Simulation summary

Al1 H2 Na1 (space group Cmcm) by r²SCAN → magnetization M 0.00 μB per atom
La1 P1 S4 (space group I4̄) by r²SCAN → hole effective mass m_h* harmonically averaged over directions 0.873 m_e
Ba2 Pt1 (space group R3̄m) by r²SCAN → magnetization M 0.00 μB per atom
Pd, (001) biaxial strain, ε = -2% by r²SCAN → resistivity ρ at 300 K 9.7 μΩ·cm [observed: unstrained Pd (Fm-3m): resistivity = 10.8 μΩ cm (bulk value)]
F3 O3 Pb2 V1 (space group Cm) by r²SCAN → volumetric mass density 7.83 g/cm3, formation energy with respect to competing phases 15 meV/atom, energy of cohesion 4.80 eV/atom
NiCuAl3 (space group P3m1) by SevenNet-0 (machine-learned potential) → lowest optical phonon frequency at Γ (imaginary shown as negative) 109.7 1/cm
Fe1 Li2 O4 Si1 (space group Pmn2₁) by r²SCAN → theoretical E_g^dir 1.24 eV
Ca1 Zn2 (space group Imma) by r²SCAN → volumetric mass density 4.59 g/cm3, formation energy with respect to competing phases -35 meV/atom, energy of cohesion 1.99 eV/atom, DOS at E_F 0.46 per eV per atom
B1 C1 Sc1 (space group P6₃/mmc) by r²SCAN → volumetric mass density 4.20 g/cm3, formation energy with respect to competing phases 42 meV/atom, DOS at E_F 0.11 per eV per atom
Ho4 Tl3 (space group I4̄3d) by GGA-PBE → V/N 28.8 Å^3/atom
C3 Mo2 Sc2 (space group C2/m) by r²SCAN → volumetric mass density 5.79 g/cm3, energy of cohesion 6.55 eV/atom, DOS at E_F 0.32 per eV per atom
Al1 Ba2 Mo1 O6 (space group I4/mmm) by r2SCAN+U → highest magnetic moment on any atom 0.52 Bohr magnetons, J_s 0.00 T, energy gain of the FM state over the most stable alternative spin configuration -17 meV per magnetic atom